Computed values

[r²SCAN] LiTi3N4 (Cmmm): imaginary part of the interband dielectric function at 0.5 eV = 3.4, imaginary part of the interband dielectric function at 0.75 eV = 0.86, imaginary part of the interband dielectric function at 1 eV = 0.61, imaginary part of the interband dielectric function at 1.25 eV = 0.61, imaginary part of the interband dielectric function at 1.5 eV = 0.99, imaginary part of the interband dielectric function at 2 eV = 6.4
[r²SCAN] Pd3Zn7 (C2/m): imaginary part of the interband dielectric function at 0.5 eV = 70, imaginary part of the interband dielectric function at 0.75 eV = 27, imaginary part of the interband dielectric function at 1 eV = 16, imaginary part of the interband dielectric function at 1.25 eV = 13, imaginary part of the interband dielectric function at 1.5 eV = 8.9, imaginary part of the interband dielectric function at 2 eV = 5.6
[r²SCAN] C3Sc3W (Cmcm): imaginary part of the interband dielectric function at 0.5 eV = 21, imaginary part of the interband dielectric function at 0.75 eV = 14, imaginary part of the interband dielectric function at 1 eV = 10, imaginary part of the interband dielectric function at 1.25 eV = 14, imaginary part of the interband dielectric function at 1.5 eV = 14, imaginary part of the interband dielectric function at 2 eV = 13
[r²SCAN] Au4In3Sr2Zn (P-4m2): imaginary part of the interband dielectric function at 3 eV = 5.5, imaginary part of the interband dielectric function at 5 eV = 5.2